Calculated properties

1. Zr₃Pd₂PtGa₃ [P6̄]: r2SCAN absorption cross section per unit volume of a small sphere in water from 400 to 700 nm 12 μm²/μm³, absorption cross section per unit volume of a small sphere in water from 700 to 1350 nm 3.3 μm²/μm³